First-principles data

a search for surface states (r2SCAN) run on Ca3 Cd1 Mg1 O5 (Cm, #8) finished: computed extent of unoccupied surface states into the band gap = 0.37 eV, computed extension of filled surface states into the gap from the valence band edge = 0.18 eV, computed total extent of surface states into the band gap = 0.55 eV
a search for surface states (r2SCAN) run on Be2 S1 Se3 Zn2 (Pmn2₁, #31) (remark: may differ on a face or cut of like energy) finished: computed extent of unoccupied surface states into the band gap = 0.03 eV, computed total extent of surface states into the band gap = 0.03 eV
a search for surface states (r2SCAN) run on BaSn(BO3)2 (R-3) finished: computed extent of unoccupied surface states into the band gap = 0.45 eV, computed extension of filled surface states into the gap from the valence band edge = 0.71 eV, computed total extent of surface states into the band gap = 1.16 eV